At the r2SCAN+rVV10 level, tetragonal Ba2IrN [P4/mmm] shows a resistivity times mean free path along worst axis of 30.8 ×10⁻¹⁶ Ω m².

According to r2SCAN, hexagonal Zr3Ni2IrZn3 [P-62m] has a resistivity times mean free path along worst axis of 15.8 ×10⁻¹⁶ Ω m².

According to r2SCAN+rVV10, orthorhombic CaInBi4 [Cmcm] has a resistivity times mean free path along worst axis of 17.3 ×10⁻¹⁶ Ω m².

At the r2SCAN level, orthorhombic SrCu2In4 [Pnma] shows a resistivity times mean free path along worst axis of 28.8 ×10⁻¹⁶ Ω m².